[optB86b-vdW] GaSbO₄ (space group P4̄2₁m, no. 113): volume of the unit cell = 132.7 Å³, number of formula units Z = 2
[HSE] Sc₈Bi₃SbS₄ (space group Fmm2, no. 42): volume of the unit cell = 1423 Å³, number of formula units Z = 4, volume per atom = 22.23 Å³
[SevenNet-l3i5 (machine-learned potential)] ZrMn₄Cu intermetallic (space group F4̄3m, no. 216): volume of the unit cell = 301.3 Å³, number of atoms in the cell = 24
[r²SCAN] copper mercury gallium selenide (CuHg₂GaSe₄) (space group I4̄2m, no. 121): volume of the unit cell (16 atoms) = 407.3 Å³
[r²SCAN] scandium ruthenium silicide (ScRu₂Si₂) (space group I4/mmm, no. 139): volume of the unit cell = 156.7 Å³, number of atoms in the cell = 10
[MACE-MPA-0 (machine-learned potential)] barium strontium magnesium silicide (BaSrMg₂Si₂) (space group P4mm, no. 99): volume of the unit cell = 164.2 Å³, number of formula units Z = 1, volume per atom = 27.37 Å³
[GGA-PBEsol] Zr₄TiZn₅ intermetallic (space group P4/mmm, no. 123): volume of the unit cell = 172.5 Å³, number of formula units Z = 1
[GGA-PBE] Si₃C (space group R3m, no. 160): volume of the unit cell (hexagonal axes, 12 atoms) = 177.9 Å³
[r²SCAN] HfNb₃C₂N₂ (space group P3m1, no. 156): volume of the unit cell (Z = 1) = 93.57 Å³
[r²SCAN] half-Heusler ZrNiSi: volume of the unit cell (12 atoms) = 194.4 Å³, volume per atom = 16.20 Å³
[PET-OMAD-S (machine-learned potential)] Ru₃Pt intermetallic (space group Imm2, no. 44): volume of the unit cell = 109.6 Å³, number of atoms in the cell = 8, volume per atom = 13.70 Å³
[GGA-PBEsol] lead iodide (PbI₂) (space group Pnma, no. 62): volume of the unit cell = 445.2 Å³, number of formula units Z = 4
[r2SCAN+rVV10] barium zinc thorium nitride (BaZnTh₂N₄) (space group R3̄m, no. 166): volume of the unit cell (hexagonal axes, 24 atoms) = 489.1 Å³, volume per atom = 20.38 Å³
[MACE-MPA-0 (machine-learned potential)] InGaSb2 (space group Cm): volume of the unit cell = 211.7 Å³, number of formula units Z = 2
[MACE-MPA-0 (machine-learned potential)] TaW₆Al intermetallic (space group P4/mmm, no. 123): volume of the unit cell = 128.9 Å³, number of atoms in the cell = 8, volume per atom = 16.11 Å³
[r²SCAN] VFe₇Co₄ intermetallic (space group Immm, no. 71): volume of the unit cell = 278.2 Å³, number of formula units Z = 2